1. AlCo2Ni (No. 123): DFT (r2SCAN) volume of the conventional unit cell (Z = 1) 45.01 Å³
2. Ir2PtInSn2 (No. 38): DFT (r2SCAN) volume of the conventional unit cell 240.4 Å³, number of formula units Z 2